Calculated properties

- LiBiO2 (space group P21/m): r2SCAN+D4 conventional cell volume 112.2 Å³, number of atoms in the cell 8, volume per atom 14.02 Å³